Zr₂HfN₃ (I4/mmm, no. 139); SevenNet-0 (machine-learned potential); unit cell volume 145.2 Å³; number of atoms in the cell 12
Ir₆Ba₇O₁₉ (C2/m, no. 12); DFT-r2SCAN; unit cell volume 928.6 Å³; number of atoms in the cell 64
GaHf₃C₂ (P6₃/mmc, no. 194); DFT-r2SCAN; unit cell volume 179.2 Å³; number of atoms in the cell 12
WAlN₂ (R3̄m, no. 166); DFT-PBEsol; unit cell volume (hexagonal axes) 108.8 Å³; number of formula units Z 3; volume per atom 9.069 Å³
Ni4CuZn3 (P4/mmm); DFT-r2SCAN; unit cell volume (Z = 1) 91.04 Å³
Mg₇HgS₆Se₂ (P3m1, no. 156); DFT-r2SCAN; unit cell volume 382.2 Å³; number of atoms in the cell 16; volume per atom 23.88 Å³
YCu2P2 (P-3m1); DFT-r2SCAN; unit cell volume (Z = 1) 84.05 Å³; volume per atom 16.81 Å³
NiBaRbO₃ (Cmce, no. 64); PBE+U; unit cell volume 881.8 Å³; number of atoms in the cell 48
Zn₂MgSSe₂ (I4̄m2, no. 119); BEEF-vdW; unit cell volume 285.4 Å³; number of formula units Z 2
TiV2O5 (Cmcm); r²SCAN+U; unit cell volume 366.4 Å³; number of atoms in the cell 32
WTaTe₄ (P6̄m2, no. 187); rev-vdW-DF2; unit cell volume (Z = 1) 158.8 Å³; volume per atom 26.46 Å³
SnNiBa₆Ge (Immm, no. 71); DFT-PBE; unit cell volume 1481 Å³; number of formula units Z 4
InCuHf (P6₃mc, no. 186); DFT-r2SCAN; unit cell volume 111.4 Å³; number of atoms in the cell 6; volume per atom 18.56 Å³
PbLaO2(NO3) (Cm); r²SCAN+rVV10; unit cell volume (16 atoms) 238.1 Å³
RhCuNb₁₀ (C2/m, no. 12); MACE-MPA-0 (machine-learned potential); unit cell volume (Z = 2) 416.3 Å³; volume per atom 17.34 Å³
rock-salt lead monoselenide; r²SCAN+rVV10; unit cell volume 231.5 Å³; number of atoms in the cell 8
CuCoFe₂ (I4/mmm, no. 139); DFT-r2SCAN; unit cell volume 92.08 Å³; number of formula units Z 2
VRh₃As₄ (Pm, no. 6); MACE-MPA-0 (machine-learned potential); unit cell volume 127.5 Å³; number of formula units Z 1
CuLi₆Cl₈ (I4/mmm, no. 139); r²SCAN+U; unit cell volume 533.7 Å³; number of formula units Z 2
LiNb3P4 (R3m); DFT-r2SCAN; unit cell volume (hexagonal axes) 394.6 Å³; number of formula units Z 3
L12 Ir₃V; DFT-PBEsol; unit cell volume (4 atoms) 54.71 Å³
Be₂MgO₃ (Pbcn, no. 60); DFT-HSE06; unit cell volume 195.6 Å³; number of formula units Z 4
ScZrSiGeAs2 (Pmm2); DFT-HSE06; unit cell volume 110.8 Å³; number of formula units Z 1
KPtF₆ (potassium hexafluoroplatinate(V)) (R3̄, no. 148); DFT-PBEsol; unit cell volume (hexagonal axes, Z = 3) 357.8 Å³